DFT results

[GGA-PBEsol] Mg2VO4 (C2/m) (remark: without LO-TO splitting): top optical phonon = 734 cm⁻¹
[r2SCAN meta-GGA] BaP10 (Cmc2_1): elastic constant (C44) = 15.5 GPa, elastic constant (C55) = 22.5 GPa, elastic constant (C66) = 9.4 GPa
[r2SCAN meta-GGA] Y2VCoSi2C (Cm): nearest neighbours (Co–C) = 1.86 Å, nearest neighbours (V–C) = 1.86 Å, nearest neighbours (Co–Si) = 2.31 Å, nearest neighbours (Y–C) = 2.55 Å
[r²SCAN+U] NaCr(SO4)2 (P-3): volume = 12 Å³ per atom
[r²SCAN with HSE06 band edges] ZnP2S6 (C2/c), N on S's site, site 8f at 0.15 0.44 0.58 (remark: further charges may be stable): emission width at 300 K (electron capture at charge 0) = 0.46 eV
[r²SCAN+rVV10] C15H14N2OS2 (P-1): energy of formation = -0.1 eV per atom
[r²SCAN+rVV10 with HSE06 band edges] Bi3SbSe6 (P21/m), Bi vacancy, site 2e at 0.42 0.25 0.85, in the growth that favours it most: formation energy with Fermi level at valence band top (charge +3) = 0.03 eV, formation energy with Fermi level at valence band top (charge +2) = 0.47 eV, formation energy with Fermi level at valence band top (charge +1) = 0.50 eV, formation energy with Fermi level at valence band top (charge -1) = 1.74 eV, formation energy with Fermi level at valence band top (charge -2) = 2.49 eV, formation energy with Fermi level at valence band top (charge -3) = 2.65 eV
[r²SCAN+rVV10] a-HfO2–SrO (72 mol% HfO2, 28 mol% SrO) (remark: a learned potential made the glass): mean Born charge (Hf) = 4.70 e, mean Born charge (O) = -2.39 e, mean Born charge (Sr) = 2.60 e
[r2SCAN meta-GGA] SrMn2Al9 (P6/mmm): bulk modulus = 73 GPa
[r2SCAN meta-GGA] YBiIrO6 (P-31c): largest spin moment within a sphere = 1.05 μB
[HSE06 hybrid DFT] Cs2PaI5F (I4mm): computed band gap = 3.2 eV
[r²SCAN+rVV10 shifted to the HSE06 gap] Fr2GeS3 (C2/m): refractive index at long wavelengths = 1.98, electronic permittivity = 3.91, refractive index at 589 nm = 2.04, birefringence at long wavelengths = 0.115, birefringence at 589 nm = 0.137, Abbe number = 21